First-principles data

When ZrRh2In2 in No. 164 is calculated with r²SCAN, the free-carrier plasma energy without interband screening is 4.80 eV, the minimum Drude plasma frequency over polarization directions is 4.51 eV, the energy of the lowest plasmon mode is 13.06 eV, the percentage of solar radiation absorbed by an opaque slab is 45 %, the luminous transmittance of a 10 nm thick film is 28 % and the hyperbolic window width is 0.00 eV. We ran r²SCAN on HfNbB4 in No. 71 and found that its DOS at the Fermi level (SOC included) is 0.23 per eV per atom and its E_coh (SOC) is 7.10 eV atom⁻¹. We ran r²SCAN on SrMnPdAs2 in I-4m2 and found that its magnetic moment is 0.0 μ_B/atom. We ran r2SCAN shifted to the HSE06 gap on TiP4O12 in No. 60 and found that its refractive index n (λ → ∞) is 1.65, its electronic dielectric constant is 2.72, its index of refraction at 589 nm is 1.68, its birefringence Δn at long wavelengths is 0.078, its birefringence Δn at 589 nm is 0.089 and its Abbe coefficient is 33. We ran LDA on Rh2CdCu3 in No. 65 (on the lattice of Rh2CdZn3) and found that its density of states within about 0.2 eV of the Fermi energy is 1.057 states/eV per atom. When Zn4Si in No. 121 is calculated with HSE06, the minimum optical phonon frequency ω_min at the Γ point (imaginary modes negative) is -45.11 cm-1. When interstitial O in ilmenite-type zinc metatitanate in No. 148 is calculated with r2SCAN with HSE06 band edges, the charge-state transition level (+1/+2) referenced to the VBM is 0.57 eV, the charge-state transition level (+1/+2) under the CBM is 4.20 eV, the charge-state transition level (0/+1) referenced to the VBM is 1.11 eV, the charge-state transition level (0/+1) under the CBM is 3.66 eV, the charge-state transition level (-2/0) referenced to the VBM is 2.65 eV and the charge-state transition level (-2/0) under the CBM is 2.12 eV. When Hf5Si3 in No. 193 is calculated with r²SCAN, the product of resistivity and electron mean free path along the least favourable axis is 30.0 ×10⁻¹⁶ Ω m². When Ni3InTe2 in No. 139 is calculated with r²SCAN (remark: metallic, and in good metals electrons carry most of the heat), the K/μ is 2.19, the longitudinal sound velocity is 4.15 km s⁻¹, the transverse speed of sound is 2.21 km s⁻¹, the average elastic wave velocity vm is 2.47 km s⁻¹, the Debye temperature is 273 K and the glass limit of κ_lat is 0.66 W/mK. We ran LDA on K3TlIn2I6 in No. 8 (remark: doubtful: it includes the strain energy of another functional's geometry) and found that its energy of mixing ΔE_mix (reference states: KTlI2 and KInI2, both in space group R3m) is -0.005 meV atom⁻¹. When Sr2YPaN4 in P2/m is calculated with r²SCAN, the cell volume per atom is 17 Å3/atom. When Zr3Cu4Si6 in No. 139 is calculated with r²SCAN, the square root of the per-axis mean-square displacement (MSD) of Zr at 0 K is 0.034 Å, the square root of the per-axis mean-square displacement (MSD) of Cu at 0 K is 0.041 Å and the square root of the per-axis mean-square displacement (MSD) of Si at 0 K is 0.048 Å. When the GaS/GaGeTe vdW heterojunction is calculated with r2SCAN+rVV10 with HSE06 band edges, the ΔEc (GaS relative to GaGeTe) is 0.194 eV. We ran r²SCAN on Sr3Pd4Zn4 in No. 71 and found that its plasma frequency is 4.18 eV, its square root of the mean-square Fermi velocity is 6.32 ×10⁵ m/s, its ρ0λ product is 18.7 ×10⁻¹⁶ Ω m², its min. plasma freq. is 3.57 eV, its largest intraband plasma frequency is 4.67 eV and its ρ0λ along the best axis is 14.5 ×10⁻¹⁶ Ω m². We ran r²SCAN on chopinite Mg3(PO4)2 in P21/c (at 600 K) and found that its κL is 3.9 W/mK, its kL (no isotope scattering) is 3.9 W/mK, its lattice thermal conductivity of a polycrystal with 100 nm grains is 3.3 W/mK, its lattice contribution to the thermal diffusivity is 1.2 mm²/s, its constant-volume heat capacity is 3.27 MJ/(m³ K) and its heat-capacity-weighted phonon–phonon linewidth in per cent of frequency is 3.3. When BiMgO3 in No. 62 is calculated with HSE06+SOC, the intrinsic thermopower at 300 K is 7 μV K⁻¹, the intrinsic thermopower at 600 K is 9 μV K⁻¹ and the intrinsic thermopower at 900 K is 10 μV K⁻¹. We ran r2SCAN with HSE06's shift on melt-quenched amorphous Hf-Sc-O-N (cation ratio Hf:Sc = 91:9, N/(N+O) = 0.07) (remark: a learned potential made the glass) and found that its theoretical Tauc bandgap Eg is 4.568 eV and its index of refraction at 633 nm is 2.151. We ran LDA on FeRuPt4Ni4 in No. 99 (+1.5% biaxial strain in the (110) plane) and found that its theoretical bandgap is 0.0 eV. When Pt (100) (Fm-3m)/SrMoO4 (001) (I4_1/a) is calculated with r2SCAN+rVV10, the shortest interfacial contact distance is 2.11 Å and the interfacial dipole shift is 1.46 eV. We ran r²SCAN on Ti2CrIr2AgAl2 in No. 115 and found that its free-carrier plasma energy without interband screening is 2.85 eV, its minimum Drude plasma frequency over polarization directions is 2.76 eV, its energy of the lowest plasmon mode is 16.64 eV, its percentage of solar radiation absorbed by an opaque slab is 49 %, its luminous transmittance of a 10 nm thick film is 20 % and its hyperbolic window width is 0.00 eV. When SrGaO(BO3) in No. 55 is calculated with r²SCAN, the me* is 0.51 mₑ. When Zr6ReBi2 in P-62m is calculated with r²SCAN, the formation enthalpy is -0.4 eV atom⁻¹. We ran r2SCAN+rVV10 on Y3Au3Bi4 in I-43d (at 600 K) and found that its median heat-carrier MFP is 25 nm, its v_median of heat-carrying phonons is 1.7 km s⁻¹ and its median relaxation time of heat-carrying phonons is 14 ps. We ran r²SCAN on Zr3O3N2 in Cm (at 600 K) and found that its κL is 5.4 W/mK, its kL (no isotope scattering) is 5.4 W/mK, its lattice thermal conductivity of a polycrystal with 100 nm grains is 3.9 W/mK, its lattice contribution to the thermal diffusivity is 2.0 mm²/s, its constant-volume heat capacity is 2.66 MJ/(m³ K) and its heat-capacity-weighted phonon–phonon linewidth in per cent of frequency is 4.4.